Simulation summary

We ran rev-vdW-DF2 on HfZrTaCu [I4/mmm] (remark: doubtful: it includes the strain energy of another functional's geometry) and found that its energy relative to the composition-weighted average of HfZr₂Cu and HfTa₂Cu in their P4/mmm forms is 35.59 meV per atom.